Calculated properties

Formula, Functional, Result
WSi2N4 on BiI3, r²SCAN+rVV10 with HSE06 band edges, conduction band offset Ec(WSi₂N₄) − Ec(BiI₃) 1.690 eV
platinum diselenide/phosphorene van der Waals heterostructure, r²SCAN+rVV10 with HSE06 band edges, conduction band offset Ec(PtSe₂) − Ec(phosphorene) -0.228 eV
GeSe on MoSi2N4, r²SCAN+rVV10 with HSE06 band edges, conduction band offset Ec(GeSe) − Ec(MoSi₂N₄) 0.467 eV
tin disulfide/WSi₂N₄ van der Waals heterostructure, r²SCAN+rVV10 with HSE06 band edges, conduction band offset Ec(SnS₂) − Ec(WSi₂N₄) -1.97 eV